Q: What does r²SCAN give for LiBi(CO3)2 (Pmn21)?
A: The unit cell volume (20 atoms) is 224.4 Å³.

Task: estimate the r²SCAN result for LaSc (Pmma).
Answer: unit cell volume 123.9 Å³ and number of formula units Z 2

Task: estimate the GGA-PBEsol result for LaPbO2Cl (P21/m).
Answer: unit cell volume 220.7 Å³ and number of atoms in the cell 10

Q: What does r2SCAN+rVV10 give for Ba3Sr2Mg2Au4 (P-3m1)?
A: The unit cell volume is 379.1 Å³ and the number of atoms in the cell is 11.

Q: What does GGA-PBE give for CaB4 (P4/mbm, #127)?
A: The unit cell volume is 209.6 Å³ and the number of atoms in the cell is 20.

Q: What does r²SCAN give for ZnGeSiO5 (P1, #1)?
A: The unit cell volume (80 atoms) is 906.4 Å³.

Task: estimate the r2SCAN+rVV10 result for Ta5WMn4 (P4/mmm, #123).
Answer: unit cell volume (Z = 1) 146.0 Å³

Task: estimate the r²SCAN result for Ba3Pt7In2 (R-3m).
Answer: unit cell volume (hexagonal axes, 36 atoms) 778.0 Å³ and volume per atom 21.61 Å³

Q: What does r²SCAN give for Pd5TlSb (P4/mmm, #123)?
A: The unit cell volume (7 atoms) is 123.4 Å³.

Task: estimate the GGA-PBE result for CuAu-ordered GaInP2.
Answer: unit cell volume (4 atoms) 94.67 Å³

Task: estimate the BEEF-vdW result for YScRhPd (Imm2, #44).
Answer: unit cell volume 156.0 Å³, number of atoms in the cell 8 and volume per atom 19.50 Å³

Task: estimate the r²SCAN result for Sr2PtAs2 (C2/m, #12).
Answer: unit cell volume 517.2 Å³ and number of atoms in the cell 20

Q: What does GGA-PBEsol give for NaAgSc2Te2Se2 (P4/mmm)?
A: The unit cell volume is 184.7 Å³, the number of formula units Z is 1 and the volume per atom is 23.09 Å³.

Q: What does r²SCAN give for AgAl2In3Se8 (P-4)?
A: The unit cell volume (Z = 1) is 382.1 Å³.

Q: What does GFN1-xTB (tight binding) give for GeSi5 (P3m1, #156)?
A: The unit cell volume is 268.5 Å³ and the number of atoms in the cell is 12.

Task: estimate the SevenNet-l3i5+D3(BJ) (machine-learned potential) result for Cs2PdSe2 (Immm).
Answer: unit cell volume 321.6 Å³ and number of formula units Z 2

Q: What does r²SCAN give for Ca2FeN2 (C2/m)?
A: The unit cell volume (20 atoms) is 312.0 Å³ and the volume per atom is 15.60 Å³.

Task: estimate the GGA-PBEsol result for TiVSn (I4/mmm, #139).
Answer: unit cell volume 207.4 Å³, number of formula units Z 4 and volume per atom 17.28 Å³

Q: What does LDA give for MgCdSe2 (I-42d, #122)?
A: The unit cell volume (16 atoms) is 426.5 Å³.

Q: What does r2SCAN+U give for RbMgUCl6 (P-31c, #163)?
A: The unit cell volume is 592.9 Å³ and the number of formula units Z is 2.

Task: estimate the r²SCAN result for Al2Am2SiO7 (P21).
Answer: unit cell volume 326.6 Å³, number of atoms in the cell 24 and volume per atom 13.61 Å³

Q: What does r²SCAN give for Ba2TlSbO6 (Fm-3m)?
A: The unit cell volume (40 atoms) is 597.5 Å³.

Q: What does r²SCAN give for Y2MgAg (P4/mmm)?
A: The unit cell volume is 102.5 Å³, the number of formula units Z is 1 and the volume per atom is 25.62 Å³.

Task: estimate the PET-OMat-S (machine-learned potential) result for PbSi7 (R3m).
Answer: unit cell volume (hexagonal axes, 24 atoms) 541.4 Å³